Rb2TlBi [P2_1/m, #11], at a temperature of 300 K; r²SCAN+rVV10; phonon frequency at 50% of cumulative κ_lat (grain size 100 nm) 21 1/cm; phonon frequency at 90% of cumulative κ_lat (grain size 100 nm) 55 1/cm